{"compound": "hexagonal K₂PtTe", "space_group": "P6₃/mmc", "method": "r²SCAN", "unit cell volume (Z = 2) [Å³]": 279.8}
{"compound": "monoclinic Sn₂S₃Se", "space_group": "C2/m", "method": "rev-vdW-DF2", "unit cell volume [Å³]": 576.4, "number of formula units Z": 4, "volume per atom [Å³]": 24.02}
{"compound": "InGaAl2N4", "space_group": "P3m1", "method": "DFT-LDA", "unit cell volume (8 atoms) [Å³]": 93.08}
{"compound": "AlB2-type VB2", "space_group": "P6/mmm", "method": "r²SCAN", "cell volume [Å³]": 23.32, "number of formula units Z": 1}